{"formula": "SbCl", "sg": "P21/m", "xc": "r2SCAN+D4", "unit cell volume (Z = 2) [Å³]": 128.1}
{"formula": "Sc3B5N8", "sg": "C2", "xc": "DFT-PBE", "unit cell volume (Z = 2) [Å³]": 329.1, "volume per atom [Å³]": 10.28}